Task: estimate the GGA-PBE result for RhSb (Pnma, orthorhombic).
Answer: unit-cell volume 152.0 Å³ and number of atoms in the cell 8

Task: estimate the rev-vdW-DF2 result for CaF₂ (calcium fluoride) (Fm-3m, cubic).
Answer: unit-cell volume 164.7 Å³, number of atoms in the cell 12 and volume per atom 13.73 Å³

Task: estimate the MACE-MPA-0 (machine-learned potential) result for NbSe₄V (Cmmm, orthorhombic) (remark: not the ground state).
Answer: unit-cell volume (Z = 2) 271.4 Å³

Task: estimate the PET-OMat-S (machine-learned potential) result for In₂NbRh₄Ta₃ (Amm2, orthorhombic).
Answer: unit-cell volume 344.6 Å³ and number of atoms in the cell 20

Q: What does r²SCAN give for AuZn₂ (Cmcm, orthorhombic)?
A: The unit-cell volume (Z = 4) is 181.8 Å³.

Task: estimate the r²SCAN result for F₆MgSrTl₂ (C2/m, monoclinic).
Answer: unit-cell volume (Z = 2) 330.2 Å³

Task: estimate the GGA-PBE result for Ga₃Ir₂LuSc₂ (P3m1, trigonal).
Answer: unit-cell volume 149.0 Å³ and number of atoms in the cell 8

Task: estimate the EAM (force field) result for NiPd (R-3m, rhombohedral).
Answer: unit-cell volume (hexagonal axes, Z = 3) 79.21 Å³

Q: What does GGA-PBE give for Ba₄PbS₈Sn₃ (P1, triclinic)?
A: The unit-cell volume is 492.9 Å³ and the number of atoms in the cell is 16.

Q: What does r²SCAN give for LiAlO₂ (lithium aluminum oxide) (I-42d, tetragonal)?
A: The unit-cell volume is 161.0 Å³, the number of formula units Z is 4 and the volume per atom is 10.06 Å³.

Task: estimate the GGA-PBEsol result for Zr₂Si (dizirconium silicide) (I4/mcm, tetragonal).
Answer: unit-cell volume 226.2 Å³, number of atoms in the cell 12 and volume per atom 18.85 Å³

Q: What does r²SCAN+D4 give for Pd2HfIn (Fm-3m)?
A: The unit-cell volume is 278.6 Å³ and the number of formula units Z is 4.